Computed values

trigonal RuNi in P3m1, trigonal | r2SCAN+rVV10 | volume of the conventional unit cell 72.91 Å³ | number of atoms in the cell 6
triclinic Co2Zn3Sb4 in P-1, triclinic | r2SCAN+rVV10 | volume of the conventional unit cell 1157 Å³ | number of atoms in the cell 63
trigonal InGa3P4 in P3m1, trigonal | TPSS | volume of the conventional unit cell (8 atoms) 175.6 Å³
tetragonal MgAg2SiSe4 in I-4, tetragonal | DFT-PBEsol | volume of the conventional unit cell (16 atoms) 391.9 Å³ | volume per atom 24.49 Å³
triclinic Sr4Ca2Pt3Li3 in P1, triclinic | hybrid DFT (HSE06) | volume of the conventional unit cell (Z = 1) 378.8 Å³
cubic Fe12CuN4 in Im-3, cubic | DFT (r2SCAN) | volume of the conventional unit cell 368.2 Å³ | number of atoms in the cell 34
tetragonal BiInBr4 in I41/a, tetragonal | optB86b-vdW | volume of the conventional unit cell (Z = 4) 865.9 Å³
SrCu2In5 in C2/m | DFT-PBEsol | volume of the conventional unit cell (Z = 2) 358.4 Å³ | volume per atom 22.40 Å³
TlNaCdSnS4 in I-4 | DFT (r2SCAN) | volume of the conventional unit cell (16 atoms) 428.2 Å³
monoclinic RuTaO5 in P2/m, monoclinic | r2SCAN+rVV10 | volume of the conventional unit cell (Z = 2) 184.1 Å³
tetragonal Mn2ZnGe in I4/mmm, tetragonal | DFT (r2SCAN) | volume of the conventional unit cell (8 atoms) 112.5 Å³
BiSn4PTe4 in I4/m | DFT (r2SCAN) | volume of the conventional unit cell 613.0 Å³ | number of formula units Z 2
Ta8NbV5 in Pm | DFT-PBEsol | volume of the conventional unit cell 223.9 Å³ | number of atoms in the cell 14
monoclinic MgCuSe2 in Cm, monoclinic | PET-OMat-S (machine-learned potential) | volume of the conventional unit cell 380.5 Å³ | number of formula units Z 4 | volume per atom 23.78 Å³
HgGeSe in Pmn21 | DFT-PBEsol | volume of the conventional unit cell 147.9 Å³ | number of atoms in the cell 6 | volume per atom 24.66 Å³
orthorhombic Cs2Ta(O2)ClF4 in Cmc21, orthorhombic | r2SCAN+rVV10 | volume of the conventional unit cell (40 atoms) 846.4 Å³
orthorhombic CuBSSe in I212121, orthorhombic | PET-OMat-S (machine-learned potential) | volume of the conventional unit cell 249.8 Å³ | number of formula units Z 4
tetragonal AgBiCr2O8 in I-4, tetragonal | MACE-MPA-0 (machine-learned potential) | volume of the conventional unit cell (Z = 2) 318.1 Å³ | volume per atom 13.26 Å³
rhombohedral In2Ga5P3Bi4 in R3m, rhombohedral | DFT (r2SCAN) | volume of the conventional unit cell (hexagonal axes, Z = 3) 1190 Å³
monoclinic YScGaAl3N6 in C2, monoclinic | DFT (LDA) | volume of the conventional unit cell (24 atoms) 234.6 Å³
hexagonal AlBNP in P-6m2, hexagonal | PET-OMat-S+D3(BJ) (machine-learned potential) | volume of the conventional unit cell 57.05 Å³ | number of atoms in the cell 4
tetragonal Cr2MoAu12 in I4/m, tetragonal | DFT-PBEsol | volume of the conventional unit cell 493.8 Å³ | number of atoms in the cell 30 | volume per atom 16.46 Å³
triclinic CsGeTaS5 in P-1, triclinic | DFT-PBEsol | volume of the conventional unit cell (Z = 2) 417.7 Å³
tetragonal LaIrP in I41md, tetragonal | DFT (r2SCAN) | volume of the conventional unit cell (12 atoms) 247.8 Å³
tetragonal LiSr2CoN2 in P42/mnm, tetragonal | DFT (r2SCAN) | volume of the conventional unit cell (12 atoms) 212.2 Å³
trigonal SrOs2O6 in P-31m, trigonal | SevenNet-l3i5 (machine-learned potential) | volume of the conventional unit cell (Z = 1) 129.5 Å³
tetragonal Sn2GeSi in P-4m2, tetragonal | DFT-PBE | volume of the conventional unit cell 115.7 Å³ | number of formula units Z 1
orthorhombic Ti3NbRu4 in Pmmm, orthorhombic | DFT (r2SCAN) | volume of the conventional unit cell (Z = 1) 118.1 Å³
trigonal BaPbWO6 in P312, trigonal | DFT-PBEsol | volume of the conventional unit cell 146.8 Å³ | number of formula units Z 1 | volume per atom 16.31 Å³
rhombohedral Cs2Mn2V2O9 in R-3m, rhombohedral | r2SCAN+U | volume of the conventional unit cell (hexagonal axes) 784.4 Å³ | number of formula units Z 3
CsCl-type IrAl | DFT-PBEsol | volume of the conventional unit cell (2 atoms) 26.71 Å³
tetragonal SnAgIn in P4/nmm, tetragonal | N12 | volume of the conventional unit cell (6 atoms) 134.8 Å³ | volume per atom 22.47 Å³